Computed values

Ba1 Cu1 O3 Y1 [Pbcm] / r²SCAN+rVV10 / cell volume 842.9 Å³ / number of atoms in the cell 48
Ba3 O9 Ti2 Zr1 [Pmm2] / MACE-MPA-0 (machine-learned potential) / cell volume 212.7 Å³ / number of atoms in the cell 15
TmCuO3 [Pnma] / r²SCAN+U / cell volume 209.0 Å³ / number of formula units Z 4 / volume per atom 10.45 Å³
S1 Se2 Zn3 [P3m1] / PET-MAD-S 1.6+D3(BJ) (machine-learned potential) / cell volume 127.7 Å³ / number of atoms in the cell 6
Cd2ZnF6 [P-3m1] / rSCAN / cell volume (9 atoms) 109.5 Å³
Li2 Se1 [P4/nmm] / r2SCAN / cell volume 101.8 Å³ / number of atoms in the cell 6 / volume per atom 16.96 Å³
Ag1 Al1 Ga1 Na1 O4 [I-4] / MACE-MPA-0 (machine-learned potential) / cell volume 215.0 Å³ / number of formula units Z 2 / volume per atom 13.44 Å³
ZnCd2Te3 [Cmc21] / PET-MAD-S 1.6 (machine-learned potential) / cell volume 787.0 Å³ / number of formula units Z 4
F6 Pt1 Rb2 [P-3m1] / PET-MAD-S 1.6 (machine-learned potential) / cell volume (9 atoms) 145.8 Å³ / volume per atom 16.20 Å³
C1 N2 Ta3 [Amm2] / vdW-DF2 / cell volume (Z = 2) 149.8 Å³
Ir4 Sb1 Sn3 Sr2 [P-4m2] / r2SCAN / cell volume 222.4 Å³ / number of formula units Z 1 / volume per atom 22.24 Å³
SrLa4Ti4O15 [P-3c1] / r2SCAN / cell volume (Z = 2) 587.0 Å³ / volume per atom 12.23 Å³